| compound | symmetry | functional | result |
|---|---|---|---|
| Ag4ZnCdSi2S4Se4 | P1 | DFT (PBEsol) | cell volume 358.4 Å³; number of formula units Z 1 |
| Al3GaP4 | P-43m | DFT (PBE) | volume of the unit cell 166.7 Å³; number of formula units Z 1 |
| BiScO2Br2 | Pmma | r2SCAN+rVV10 | unit cell volume (Z = 2) 236.8 Å³ |
| Pd4Zn2GaAl | R-3m | r2SCAN+rVV10 | volume of the unit cell (hexagonal axes) 335.8 Å³; number of formula units Z 3 |
| ZrTe2 | P63/mmc | r2SCAN+D3(BJ) | cell volume V 188.1 Å³; number of atoms in the cell 6; volume per atom 31.35 Å³ |
| Ti5Fe4Sb4 | R3m | r2SCAN meta-GGA | cell volume V (hexagonal axes) 659.1 Å³; number of formula units Z 3 |
| HgWAsPSe2 | P3m1 | r2SCAN+rVV10 | conventional cell volume (Z = 1) 134.8 Å³ |
| In2AlN2Sb | Imm2 | PET-OMat-S (machine-learned potential) | conventional cell volume 235.0 Å³; number of atoms in the cell 12 |
| Y3Al4Ge2 | P-62m | r2SCAN meta-GGA | unit cell volume (9 atoms) 182.3 Å³; volume per atom 20.26 Å³ |
| Na2LiRhH6 | Fm-3m | HSE06 hybrid DFT | unit cell volume 374.4 Å³; number of formula units Z 4; volume per atom 9.360 Å³ |
| Li3Au8 | C2/m | PET-OMAD-S (machine-learned potential) | unit cell volume 349.6 Å³; number of atoms in the cell 22; volume per atom 15.89 Å³ |
| rock-salt ScN | Fm-3m | DFT (PBE) | unit cell volume (Z = 4) 91.98 Å³; volume per atom 11.50 Å³ |
| Bi4GeTe7 | P-3m1 | revPBE+D3 | volume of the conventional unit cell (12 atoms) 378.4 Å³; volume per atom 31.53 Å³ |
| TiAl2 | I4/mmm | r2SCAN meta-GGA | cell volume 95.94 Å³; number of formula units Z 2 |
| HfZrBr8 | P2 | r2SCAN+D3(BJ) | unit-cell volume (10 atoms) 324.6 Å³ |
| Mg4LaAl3 | P4/mmm | r2SCAN meta-GGA | unit cell volume (8 atoms) 192.9 Å³; volume per atom 24.12 Å³ |
| In4AlP5 | I-4 | r2SCAN meta-GGA | unit cell volume 491.2 Å³; number of formula units Z 2 |
| lithium chromate(V) | P2/c | r2SCAN+U | unit cell volume 131.8 Å³; number of formula units Z 2 |
| Ba2Sr2InGa3Al4 | I4mm | DFT (PBEsol) | volume of the unit cell 634.9 Å³; number of formula units Z 2 |
| YbCuBi | P6_3/mmc | r2SCAN meta-GGA | cell volume (6 atoms) 142.7 Å³ |
| Ti3Ta2Al11 | P4mm | EAM (force field) | volume of the unit cell 271.0 Å³; number of formula units Z 1; volume per atom 16.94 Å³ |
| Cd4BeS5 | I-4m2 | HSE06 hybrid DFT | unit cell volume (Z = 2) 458.0 Å³ |
| Sr3GaGe3 | C2/m | r2SCAN+rVV10 | conventional cell volume (28 atoms) 739.5 Å³ |
| AgTe2 | Pnnm | r2SCAN meta-GGA | volume of the unit cell 176.7 Å³; number of formula units Z 2 |
| tungsten hexafluoride | Pnma | r2SCAN+rVV10 | unit-cell volume 378.6 Å³; number of formula units Z 4; volume per atom 13.52 Å³ |
| Sn2C | P-3m1 | PET-OMAD-S (machine-learned potential) | cell volume (Z = 2) 133.5 Å³ |
| B24C3O2 | Cm | r2SCAN+rVV10 | cell volume (Z = 2) 420.5 Å³; volume per atom 7.250 Å³ |
| L12 ScRh3 | - | r2SCAN meta-GGA | volume of the conventional unit cell 59.12 Å³; number of atoms in the cell 4 |
| Hg8Cd7PdO16 | P-1 | HSE06 hybrid DFT | unit cell volume (Z = 1) 526.7 Å³ |
| Pb2ThKrO4 | P4/mmm | r2SCAN+rVV10 | unit cell volume (Z = 1) 172.5 Å³ |
| La3LuS4 | Cmmm | DFT-LDA | cell volume 361.1 Å³; number of formula units Z 2 |
| cristobalite-like germanium diselenide | I-42d | rSCAN | unit cell volume 334.8 Å³; number of atoms in the cell 12 |